Computed values

crystal & space group & method & remark & mean altermagnetic splitting in HSE06 [eV] \\
\hline
Mn2SiSe4 & Pnma & a study of an altermagnet's splitting in HSE06 (with r²SCAN+rVV10's k-mesh correction) & from a coarse k-mesh & 0.020 \\